Simulation summary

Formula, Space group, Case, Functional, Result
GaSe2, P1, "I on Se's site, site 1a at 0.4 0.49 0.43", r2SCAN+rVV10 with HSE06 band edges, "ZPL position for electron capture by a center of charge +1 0.98 eV; relaxation energy E_rel (electron capture, initial charge +1) 0.48 eV; avg. phonon energy (e⁻ capture at q = +1) 21 meV; lower bound to the Huang-Rhys S factor for electron capture at a centre in charge state +1 22.9; classical ΔEb for nonradiative electron capture at charge +1 0.13 eV; PL band maximum ħω_max for radiative capture of a CBM electron in charge state +1 0.50 eV"
LuPdAs, P-62m, electron transport, HSE06 + SOC, 300 K Seebeck coefficient when doped to 1e+18 carriers per cubic centimeter -6 uV/K; 300 K Seebeck coefficient when doped to 1e+19 carriers per cubic centimeter -6 uV/K; 300 K Seebeck coefficient when doped to 1e+20 carriers per cubic centimeter -9 uV/K; 300 K Seebeck coefficient when doped to 1e+21 carriers per cubic centimeter -25 uV/K